When AgNiAl3 intermetallic [P3m1, no. 156] is calculated with EAM (force field), the minimum optical phonon frequency ω_min at the Γ point (imaginary modes negative) is 81.71 cm-1. We ran DD-r²SCANH with spin-orbit coupling on RbYO2 [R-3m] and found that its computed energy band gap is 6.52 eV. We ran DFT-PBEsol on the calcium beryllium antimonide CaBe2Sb2 [P-3m1, no. 164] and found that its minimum optical phonon frequency ω_min at the Γ point (imaginary modes negative) is 39.90 cm-1. We ran DFT-PBE on the hafnium molybdenum carbide HfMoC2 [P-4m2, no. 115] and found that its density of electronic states g(E) within roughly 0.2 eV on either side of the Fermi level is 0.501 states/eV per atom and its Fermi-surface average of vF is 3.924 10⁵ m/s.